Calculated properties

According to a learned potential, on a structure that the potential relaxed and DFT didn't, Sr3Ni2Sn2P4 (R-3m) has a V_MLIP (MLIP-relaxed geometry, not DFT-relaxed) of 22.12 Å³/atom, an energy of formation ΔEf from a machine-learned interatomic potential at the geometry optimized with that potential rather than DFT of -0.782 eV per atom and a ML-potential decomposition energy (negative if stable, structure relaxed by the potential and not by DFT) of 79 meV/atom.
At the a learned potential, on a structure that the potential relaxed and DFT didn't level, Co2Pd3 (P4132) shows a V_MLIP (MLIP-relaxed geometry, not DFT-relaxed) of 13.31 Å³/atom, an energy of formation ΔEf from a machine-learned interatomic potential at the geometry optimized with that potential rather than DFT of -0.030 eV per atom and a ML-potential decomposition energy (negative if stable, structure relaxed by the potential and not by DFT) of 25 meV/atom.
According to a learned potential, on a structure that the potential relaxed and DFT didn't, ZrTa2SnC2 (R-3m) has a V_MLIP (MLIP-relaxed geometry, not DFT-relaxed) of 15.07 Å³/atom, an energy of formation ΔEf from a machine-learned interatomic potential at the geometry optimized with that potential rather than DFT of -0.708 eV per atom and a ML-potential decomposition energy (negative if stable, structure relaxed by the potential and not by DFT) of 49 meV/atom.
At the a learned potential, on a structure that the potential relaxed and DFT didn't level, Sr2LuTaS6 (P21/c) shows a V_MLIP (MLIP-relaxed geometry, not DFT-relaxed) of 22.21 Å³/atom, an energy of formation ΔEf from a machine-learned interatomic potential at the geometry optimized with that potential rather than DFT of -1.962 eV per atom and a ML-potential decomposition energy (negative if stable, structure relaxed by the potential and not by DFT) of 24 meV/atom.